First-principles data

Within DFT (r2SCAN), AgF6Ta (P42/mcm, #132) is found to have a shortest Ta–F bond length of 1.91 Å and a shortest Ag–F bond length of 2.40 Å.